Computed values

N-type conduction in C₆H₅O₃PSn (Cc, No. 9) was studied in r2SCAN with spin–orbit coupling, where its absolute Seebeck coefficient S(T = 300 K) at doping level N = 1e+18 cm⁻³ equals -680 uV/K, its absolute Seebeck coefficient S(T = 300 K) at doping level N = 1e+19 cm⁻³ equals -482 uV/K, its absolute Seebeck coefficient S(T = 300 K) at doping level N = 1e+20 cm⁻³ equals -287 uV/K and its absolute Seebeck coefficient S(T = 300 K) at doping level N = 1e+21 cm⁻³ equals -111 uV/K.